First-principles data

hexagonal NiSrO₃ in P6₃/mmc, Ni 2p core level, reference: NiAl, in space group 221 by r2SCAN meta-GGA → core-level binding energy referenced to the VBM 854.81 eV, binding energy shift ΔE_B 2.01 eV, initial-state BE shift 1.09 eV, screening contribution to ΔE_B 0.93 eV
hexagonal delafossite ScCuO₂, Cu 2p core level, reference: copper, in space group 225 by r2SCAN meta-GGA → core-level binding energy referenced to the VBM 932.10 eV, binding energy shift ΔE_B -0.60 eV, initial-state BE shift -1.68 eV, screening contribution to ΔE_B 1.08 eV
Al₇InN₈ in Cm, In 3d5/2 core level by HSE06 hybrid DFT → core-level binding energy referenced to the VBM 439.53 eV
Nb₄O₅ in P4₂/nmc, O 1s core level, reference: IrO2, in space group 136 by r2SCAN meta-GGA → core-level binding energy referenced to the VBM 530.49 eV, binding energy shift ΔE_B 0.49 eV, initial-state BE shift -0.18 eV, screening contribution to ΔE_B 0.67 eV
orthorhombic SiSe2 in Ibam, Se 3d5/2 core level by HSE06 hybrid DFT → core-level binding energy referenced to the VBM 52.95 eV
FeCa₂N₂ in C2/m, N 1s core level, reference: TiN, in space group 225 by r2SCAN meta-GGA → core-level binding energy referenced to the VBM 395.79 eV, binding energy shift ΔE_B -1.38 eV, initial-state BE shift -1.58 eV, screening contribution to ΔE_B 0.20 eV
Ba3WO6 in Fm-3m, O 1s core level by HSE06 hybrid DFT → core-level binding energy referenced to the VBM 526.16 eV
LiNbO3-type ZnGeO₃ in R3c, Ge 3d core level, reference: germanium, in space group 227 by r2SCAN meta-GGA → core-level binding energy referenced to the VBM 29.33 eV, binding energy shift ΔE_B -0.03 eV, initial-state BE shift -0.85 eV, screening contribution to ΔE_B 0.83 eV
InGa3As4 in P-43m, As 3d core level, reference: arsenic, in space group 166 by r2SCAN meta-GGA → core-level binding energy referenced to the VBM 40.39 eV, binding energy shift ΔE_B -1.31 eV, initial-state BE shift -1.55 eV, screening contribution to ΔE_B 0.24 eV
SO₃ in P2₁/c, O 1s core level by HSE06 hybrid DFT → core-level binding energy referenced to the VBM 528.44 eV
hexagonal Dy₂O₃, O 1s core level, reference: IrO2, in space group 136 by r2SCAN meta-GGA → core-level binding energy referenced to the VBM 527.71 eV, binding energy shift ΔE_B -2.29 eV, initial-state BE shift -3.88 eV, screening contribution to ΔE_B 1.59 eV
NiLa₂O₄ in I4/mmm, O 1s core level by HSE06 hybrid DFT → core-level binding energy referenced to the VBM 527.40 eV